Simulation summary

rock-salt zirconium nitride [Fm-3m] / revTPSS / unit cell volume (8 atoms) 96.25 Å³
Al2CuTi3 [P3m1] / PET-OMat-S (machine-learned potential) / unit cell volume 96.96 Å³ / number of formula units Z 1 / volume per atom 16.16 Å³